DFT results

## CuGaSe2 (I41/amd)
MACE-MPA-0 (machine-learned potential) results
volume of the conventional unit cell (16 atoms): 301.9 Å³
volume per atom: 18.87 Å³

## tetragonal GaKSe2 (I-42d, No. 122)
vdW-DF3-opt1 results
volume of the conventional unit cell (16 atoms): 445.6 Å³
volume per atom: 27.85 Å³

## tetragonal Ga3CdCa (I-4m2, No. 119)
GGA-PBEsol results
volume of the conventional unit cell (Z = 2): 204.9 Å³
volume per atom: 20.49 Å³

## hexagonal dibarium silicide (Ba2Si) (P-62m, No. 189)
r²SCAN results
volume of the conventional unit cell: 344.1 Å³
number of formula units Z: 3

## cubic potassium hexachlorohafnate(IV) (K2HfCl6) (Fm-3m, No. 225)
r²SCAN+rVV10 results
volume of the conventional unit cell (36 atoms): 967.3 Å³

## rhombohedral BaSb2O4 (R-3m, No. 166)
rVV10 results
volume of the conventional unit cell (hexagonal axes): 419.3 Å³
number of formula units Z: 3

## rhombohedral NiCr3O6 (R3, No. 146)
GGA-PBE results
remark: not the ground state
volume of the conventional unit cell (hexagonal axes): 293.8 Å³
number of formula units Z: 3

## langasite TaFe3Ba3Si2O14
r²SCAN results
volume of the conventional unit cell: 334.0 Å³
number of atoms in the cell: 23
volume per atom: 14.52 Å³

## K2NaSc3Zr2O10 (Cm)
r²SCAN+rVV10 results
volume of the conventional unit cell (Z = 2): 537.8 Å³

## CaHgI3 (R3c)
r²SCAN results
volume of the conventional unit cell (hexagonal axes): 1206 Å³
number of formula units Z: 6
volume per atom: 40.22 Å³

## orthorhombic Cd2Sn2Se3Te (Pmmm, No. 47)
PET-OMat-S (machine-learned potential) results
volume of the conventional unit cell: 216.5 Å³
number of formula units Z: 1

## trigonal Al3GeSe2 (P31m, No. 157)
r²SCAN results
volume of the conventional unit cell: 440.1 Å³
number of atoms in the cell: 18
volume per atom: 24.45 Å³

## orthorhombic V2ZrC2 (Immm, No. 71)
SevenNet-l3i5 (machine-learned potential) results
volume of the conventional unit cell: 124.0 Å³
number of formula units Z: 2
volume per atom: 12.40 Å³

## monoclinic Mo2Al2BiLaO12 (Pc, No. 7)
r²SCAN+U results
volume of the conventional unit cell: 424.4 Å³
number of formula units Z: 2

## trigonal Al2GaP3 (P3m1, No. 156)
PET-OMAD-S (machine-learned potential) results
volume of the conventional unit cell (Z = 1): 122.1 Å³
volume per atom: 20.35 Å³

## BaSrHfTiO6 (F-43m)
GGA-PBE results
volume of the conventional unit cell: 542.2 Å³
number of formula units Z: 4

## tetragonal CaBa4Te5 (I4/mmm, No. 139)
PET-OMat-S (machine-learned potential) results
volume of the conventional unit cell (20 atoms): 849.1 Å³

## cubic Nb2TaO5 (Pm-3n, No. 223)
r²SCAN results
volume of the conventional unit cell (Z = 6): 571.2 Å³

## tetragonal potassium lanthanum double tungstate (KLaW2O8) (I-4, No. 82)
HSE results
volume of the conventional unit cell: 359.3 Å³
number of formula units Z: 2

## cubic RhAgTl2Cl6 (Fm-3m, No. 225)
HSE results
volume of the conventional unit cell: 1021 Å³
number of atoms in the cell: 40
volume per atom: 25.54 Å³

## HgCd3SeTe3 (R3m)
N12 results
volume of the conventional unit cell (hexagonal axes): 800.3 Å³
number of formula units Z: 3

## hexagonal Cr2SbTe (P-6m2, No. 187)
SevenNet-0 (machine-learned potential) results
volume of the conventional unit cell (4 atoms): 86.44 Å³

## Sn3Ge3Si2 (Pmm2)
PET-OMAD-S (machine-learned potential) results
volume of the conventional unit cell (8 atoms): 209.5 Å³
volume per atom: 26.19 Å³

## orthorhombic NiScAs (Pnma, No. 62)
r²SCAN results
volume of the conventional unit cell (12 atoms): 181.4 Å³

## PrFe2GaBi (I4mm)
SevenNet-l3i5 (machine-learned potential) results
remark: doubtful: it relaxed to a cell whose proportions differ from the given one's by over 8%
volume of the conventional unit cell (Z = 2): 203.2 Å³

## orthorhombic TiTa3Si8 (C222, No. 21)
r²SCAN results
volume of the conventional unit cell (24 atoms): 343.9 Å³
volume per atom: 14.33 Å³

## rhombohedral scandium orthoaluminate (ScAlO3) (R3c, No. 161)
r²SCAN results
volume of the conventional unit cell (hexagonal axes, 30 atoms): 292.8 Å³

## monoclinic Ag3Ir3Mo2W4 (Pm, No. 6)
r²SCAN results
volume of the conventional unit cell (Z = 1): 185.4 Å³

## cubic SnNa8P4 (Fd-3m, No. 227)
r²SCAN results
volume of the conventional unit cell (104 atoms): 2516 Å³

## monoclinic B2Al4PAs5 (Cm, No. 8)
MACE-MPA-0 (machine-learned potential) results
volume of the conventional unit cell: 472.2 Å³
number of formula units Z: 2
volume per atom: 19.68 Å³

## tetragonal AlGaSrTe4 (P4/nbm, No. 125)
WC results
volume of the conventional unit cell: 442.8 Å³
number of formula units Z: 2
volume per atom: 31.63 Å³

## monoclinic RbSeO2F (P21/m, No. 11)
SevenNet-0 (machine-learned potential) results
volume of the conventional unit cell (Z = 2): 224.4 Å³
volume per atom: 22.44 Å³